DFT results

1. MnCrF4 (I4/mcm): r2SCAN volumetric mass density 4.31 g cm⁻³, ΔE vs. competing phases 35 meV/atom, cohesive energy (E_coh) 4.50 eV/atom
2. IrPtSi2 (#123): LDA theoretical bandgap energy 0.00 eV
3. RhO2H (#58), no spin: r2SCAN shear elastic modulus 100 GPa, modulus of elasticity in tension 265 GPa
4. LaY3 (#221), no spin: r2SCAN compression modulus 34 GPa